DFT results

At the r2SCAN+U level, CoBO3 (P-1) shows an electron band mass of 35.00 m_e.
At the OFR2 level, C15H7Cl2N4O2 (P2_1/c) shows an electron band mass of 1.06 m_e.
At the r²SCAN level, C7H10O5 (P1) (remark: doubtful) shows an electron band mass of 4.84 m_e.
According to GAM, HgZn4SSe4 (I-4m2) has an electron band mass of 0.08 m_e.
At the r2SCAN+rVV10 level, CsLi2P (cesium lithium phosphide) (Pmmn) shows an electron band mass of 0.35 m_e.
According to r²SCAN, Sr2ZnIrO6 (strontium zinc iridium oxide) (P-1) has an electron band mass of 2.00 m_e.
According to r2SCAN+rVV10, SrBr2·2H2O (C2/m) has an electron band mass of 0.41 m_e.
According to r²SCAN, BaZnSbF7 (P2_1/c) has an electron band mass of 4.70 m_e.
According to r2SCAN+rVV10, Cs2CeSnSe4 (cesium cerium tin selenide) (P2/m) has an electron band mass of 17.00 m_e.
According to r2SCAN+rVV10, CsPbI2Cl (P4/mmm) has an electron band mass of 0.20 m_e.
At the r²SCAN level, ordered Ga0.5Al0.5Sb (Pmc2_1) (remark: doubtful) shows an electron band mass of 0.24 m_e.
According to r2SCAN+rVV10, Ca5In2As6 (Pbam) has an electron band mass of 0.34 m_e.
According to r2SCAN+rVV10, C10H10Cl2N2O (P-1) has an electron band mass of 3.90 m_e.
According to r²SCAN, CeBi2NpO8 (cerium bismuth neptunium oxide) (P-1) has an electron band mass of 7.80 m_e.
At the GGA-PBEsol level, La2LuAlO6 (lanthanum lutetium aluminum oxide) (I4/m) shows an electron band mass of 0.74 m_e.
According to rMGGAC, CdZn3SeS3 (Amm2) has an electron band mass of 0.21 m_e.